| crystal | symmetry | theory | result |
|---|---|---|---|
| Bi4SiTe7 | P-3m1 | r²SCAN+rVV10 | C11 75.4 GPa; C12 17.4 GPa; C13 19.2 GPa; C33 36.9 GPa; C44 21.9 GPa; C14 10.8 GPa |
| Yb2MnS4 | Fd-3m | r2SCAN | plasma frequency ω_p 0.94 eV; root-mean-square Fermi velocity 0.98 ×10⁵ m/s |
| PbTlRb2F6 | C2 | r2SCAN | formation energy per atom -2.48 eV/atom |
| AlHo3C3 | Pmma | r²SCAN+rVV10 | theoretical density 7.63 g/cm^3; energy above the lowest-energy combination of other phases -1 meV atom⁻¹; electronic density of states at the Fermi level N(E_F) 0.27 per eV per atom |